Simulation summary

rev-vdW-DF2 gives NbSe2Br2 (C2/m) a unit cell volume of 522.7 Å³ and a number of atoms in the cell of 20.

MACE-MPA-0 (machine-learned potential) gives tetragonal Hg3CdS2Te2 (P4/mmm, #123) a unit cell volume of 207.1 Å³, a number of formula units Z of 1 and a volume per atom of 25.89 Å³.

HSE06+D3 gives triclinic CuAu4Sb4P8F47 (P1, #1) a unit cell volume of 1020 Å³, a number of atoms in the cell of 64 and a volume per atom of 15.94 Å³.

HSE06 hybrid DFT predicts that rhombohedral Sc5SeP4 (R-3m, #166) has a unit cell volume (hexagonal axes) of 568.9 Å³ and a number of formula units Z of 3.